Simulation summary

| Compound | Symmetry | Theory | Electrons per atom (filled shells, Sn 5s) | Band centre from the Fermi level (filled shells, Sn 5s) [eV] | Electrons per atom (filled shells, Sn 5p) | Band centre from the Fermi level (filled shells, Sn 5p) [eV] | Electrons per atom (filled shells, N 2p) | Band centre from the Fermi level (filled shells, N 2p) [eV] |
|---|---|---|---|---|---|---|---|---|
| Sr2Ca5Sn3N2 | Cmmm | r2SCAN | 1.7 | -6.90 | 3.8 | -1.54 | 4.9 | -1.83 |